| compound | space group | functional | remark | result |
|---|---|---|---|---|
| cubic Co3Pa3Sb4 | I-43d, no. 220 | r²SCAN | - | unit-cell volume (40 atoms) 809.2 Å³ |
| Cu3PS4 | P-43m | r²SCANh | - | conventional cell volume (Z = 1) 185.1 Å³ |
| tetragonal Ti2PbSrO6 | P4/mmm, no. 123 | GGA-PBE | - | unit cell volume (Z = 1) 123.5 Å³ |
| alpha-silver gallate | - | GGA-PBEsol | - | unit cell volume (hexagonal axes) 143.2 Å³; number of formula units Z 3 |
| orthorhombic ZrHfS3O | Amm2, no. 38 | GGA-PBE | - | cell volume (12 atoms) 237.1 Å³ |
| monoclinic Fe2Cs2I5Br | Cm, no. 8 | r²SCAN | - | conventional cell volume 863.5 Å³; number of formula units Z 2 |
| Tl2CdSnSe4 | I-42m | vdW-DF3-opt2 | - | unit cell volume (Z = 2) 446.6 Å³ |
| trigonal Mo3S5Te | P31m, no. 157 | DFT-LDA | - | volume of the conventional unit cell (9 atoms) 165.1 Å³ |
| hexagonal Co6MgP4 | P-6m2, no. 187 | PET-OMat-S (machine-learned potential) | - | unit cell volume (11 atoms) 125.1 Å³ |
| orthorhombic Sn7Hg2Au4Pt2Co6Nb7 | Amm2, no. 38 | r²SCAN | - | volume of the conventional unit cell 996.8 Å³; number of formula units Z 2; volume per atom 17.80 Å³ |
| cubic MgOsYLu | F-43m, no. 216 | GGA-PBE | - | cell volume (Z = 4) 342.7 Å³ |
| orthorhombic Ge2SiSe6 | Ibam, no. 72 | r²SCAN+rVV10 | - | unit cell volume 979.2 Å³; number of atoms in the cell 36 |
| rhombohedral CuCo3Mo2 | R-3m, no. 166 | r²SCAN | doubtful: the cells may be in different spin or electronic states, so their differences needn't come from the stated change | volume of the conventional unit cell (hexagonal axes) 224.6 Å³; number of atoms in the cell 18 |
| Be3B11C2 | Cm | r²SCAN | - | volume of the conventional unit cell 230.4 Å³; number of formula units Z 2 |
| Ni2ZnGa2 | P-3m1 | r²SCAN | - | cell volume 67.50 Å³; number of formula units Z 1 |
| tetragonal SnGaZn | I4mm, no. 107 | r²SCAN | - | cell volume (Z = 2) 121.1 Å³; volume per atom 20.18 Å³ |
| Ag2SiS3 | Cmc21 | r²SCAN | - | unit-cell volume 511.4 Å³; number of atoms in the cell 24 |
| B2 CoFe | Pm-3m | GGA-PBEsol | - | unit cell volume 21.90 Å³; number of formula units Z 1 |
| monoclinic PH2Cl | P2_1, no. 4 | r²SCAN+D4 | - | volume of the unit cell (Z = 2) 135.8 Å³ |
| orthorhombic SnRh6Ti3Ge2 | Immm, no. 71 | MACE-MPA-0 (machine-learned potential) | - | cell volume V (24 atoms) 355.1 Å³ |
| YNi2Ga | Pnma | GGA-PBE | - | volume of the conventional unit cell (16 atoms) 258.7 Å³; volume per atom 16.17 Å³ |
| rhombohedral magnesium silicon nitride (MgSiN2) | R3m, no. 160 | GGA-PBEsol | - | volume of the conventional unit cell (hexagonal axes, Z = 3) 130.2 Å³; volume per atom 10.85 Å³ |
| trigonal Ge2RuO6 | P-31m, no. 162 | r²SCAN | - | unit-cell volume (Z = 1) 87.12 Å³ |
| rock-salt lead monosulfide | Fm-3m, no. 225 | DFT-LDA | - | cell volume V (8 atoms) 199.2 Å³ |
| HfNb2WSi2 | Fmm2 | SCAN+rVV10 | - | cell volume V 384.8 Å³; number of atoms in the cell 24 |
| hexagonal SnSc3 | P6_3/mmc, no. 194 | PET-OMat-S (machine-learned potential) | - | volume of the conventional unit cell (Z = 2) 183.6 Å³; volume per atom 22.95 Å³ |
| tetragonal Ga2GeTe | I-42d, no. 122 | HSE | - | unit-cell volume 428.2 Å³; number of atoms in the cell 16 |
| tetragonal Al4PdSc2Ge2 | I4/mmm, no. 139 | r²SCAN | - | conventional cell volume (Z = 2) 320.2 Å³; volume per atom 17.79 Å³ |
| triclinic Sn2LiNa3O6 | P1, no. 1 | DFT-LDA | - | volume of the unit cell 163.3 Å³; number of formula units Z 1 |
| LuRhIn5 | P4/mmm | r²SCAN | - | volume of the conventional unit cell (7 atoms) 156.2 Å³ |
| triclinic CdAg2GeTeSe3 | P1, no. 1 | r²SCAN+rVV10 | - | cell volume (Z = 1) 215.8 Å³ |
| rhombohedral Zn5Fe7Ti6 | R-3m, no. 166 | r²SCAN | - | volume of the conventional unit cell (hexagonal axes, Z = 3) 749.5 Å³ |